Simulation summary

Crystal, Space group, Theory, Remark, Result
Sc₄SbTe₂Se, "I4/mmm, No. 139", MACE-MPA-0 (machine-learned potential), -, cell volume (Z = 2) 389.0 Å³
LiGaAsCl, I212121, RPBE, -, cell volume V 403.4 Å³; number of atoms in the cell 16; volume per atom 25.22 Å³
PbGe₂Si₅, "Pmm2, No. 25", PET-OMAD-S (machine-learned potential), -, unit cell volume (Z = 1) 181.4 Å³
Na₂InI₃, "Immm, No. 71", PBEsol, doubtful: it relaxed to a cell whose proportions differ from the given one's by over 8%, conventional cell volume (Z = 2) 426.4 Å³